First-principles data

At the r2SCAN level, thortveitite (Sc$_{2}$Si$_{2}$O$_{7}$) (T = 600 K) shows a lattice thermal conductivity (a) of 5.0 W/(m K), a lattice thermal conductivity (b) of 4.5 W/(m K) and a lattice thermal conductivity (c) of 5.1 W/(m K).